Simulation summary

[r2SCAN] Ag (elemental silver), dilute Ti solute (remark: it replaces Ag): solution energy relative to the elemental solute = 0.63 eV, E_sol at the solubility limit = 0.74 eV, volume change = 0.3 Å³ per solute atom, solute magnetic moment = 1.3 μ_B, strongest impurity–vacancy binding energy (vacancy on a neighbouring site) = -0.10 eV
[r2SCAN] tetragonal Ti₂CN (P4/mmm, #123), dilute strontium dopant on a titanium site (SrTi) (remark: with a chemical potential of -2.06 eV for the replaced atom): solution energy relative to the elemental solute = 3.72 eV
[r2SCAN] Ni3N (P6322), dilute O solute on N's site (remark: with a chemical potential of 0.0 eV for the replaced atom): solution energy relative to the elemental solute = -0.42 eV
[r2SCAN] ThCr2Si2-type SrCo₂Si₂, dilute boron dopant on a silicon site (BSi) (remark: with a chemical potential of -1.01 eV for the replaced atom): solution energy relative to the elemental solute = -0.22 eV
[r2SCAN] tetragonal TmMn₁₂ (I4̄m2, #119), dilute Cr solute (remark: it replaces Mn; with a chemical potential of 0.0 eV for the replaced atom): solution energy relative to the elemental solute = 0.09 eV
[r2SCAN] B2 ruthenium monosilicide, dilute Al solute (remark: it replaces Si; with a chemical potential of -1.3 eV for the replaced atom): solution energy relative to the elemental solute = -2.19 eV
[r²SCAN+rVV10] PtTe2 (P-3m1), dilute Ta solute (remark: it replaces Pt; with a chemical potential of -1.28 eV for the replaced atom): solution energy relative to the elemental solute = 0.17 eV
[r2SCAN] epsilon-Cu₃Sn (Pmmn, #59), dilute Ti solute (remark: it replaces Cu; with a chemical potential of 0.0 eV for the replaced atom): solution energy relative to the elemental solute = -0.03 eV
[r2SCAN] Au (gold), dilute Cu solute (remark: it replaces Au): solution energy relative to the elemental solute = -0.01 eV, E_sol at the solubility limit = 0.13 eV, volume change = -5.0 Å³ per solute atom, strongest impurity–vacancy binding energy (vacancy on a neighbouring site) = -0.06 eV
[r2SCAN] θ-TaN (P-6m2), dilute In solute (remark: it replaces Ta; with a chemical potential of -1.59 eV for the replaced atom): solution energy relative to the elemental solute = 3.84 eV
[r2SCAN] cubic Ti₃InN (Pm3̄m, #221), dilute Ca solute (remark: it replaces Ti; with a chemical potential of -0.16 eV for the replaced atom): solution energy relative to the elemental solute = 0.92 eV
[r2SCAN] ζ-Fe2N-type tungsten semicarbide, dilute zirconium dopant on a tungsten site (ZrW) (remark: with a chemical potential of 0.0 eV for the replaced atom): solution energy relative to the elemental solute = -1.31 eV